Mg2CdZnO4 in R-3m, at 10 GPa by DFT (LDA) => volume 9.5 Å³ per atom